Computed values

DFT (r2SCAN) gives the (010) surface of RhMnNd2O6 in P21/c (remark: about 0.4 eV less on a face of like energy; 4f levels left out) an E_vac − E_CBM (semilocal DFT) of 4.61 eV and a surface ionisation potential from a semi-local functional of 5.06 eV.
r²SCAN+rVV10 predicts that the (121) surface of CoTmO3 in Pnma (remark: 4f levels left out) has an E_vac − E_CBM (semilocal DFT) of 5.11 eV and a surface ionisation potential from a semi-local functional of 6.25 eV.
r²SCAN+rVV10 predicts that the (10-1) surface of V3ScO9 in C2/c (remark: a learned potential puts a cut that couldn't be used 0.11 J/m² lower) has an E_vac − E_CBM (semilocal DFT) of 6.50 eV and a surface ionisation potential from a semi-local functional of 9.47 eV.